Calculated properties

MS-PBEl predicts that Ti$_4$Sc$_4$SiGe$_3$ (space group I4mm, #107) (remark: doubtful: it includes the strain energy of another functional's geometry) has an E$_{mix}$ (ref. ScTiSi and ScTiGe, both P4/nmm) of 0.116 meV per atom.